Formula & Symmetry & Case & Method & Result \\
\hline
Ba$_{4}$Ir$_{6}$O$_{19}$ & I23, #197 & $\mathrm{Va_{O}}^{×}$, site 2a at 0 0 0, O-rich & r²SCAN & formation energy without structural relaxation 3.27 eV; Δμ$_{tot}$ 0.0 μB \\
ZnTe & P6422 & -3.6% biaxial strain in the (11-20) plane & HSE & strain along the (11$\bar{2}$0) plane normal 3.102 % \\